crystal & symmetry & functional & decomposition energy ΔE$_d$ (compound minus competing phases) [meV/atom] \\
\hline
LaCoO$_3$ & P$\bar{1}$ & r²SCAN+U & -30 \\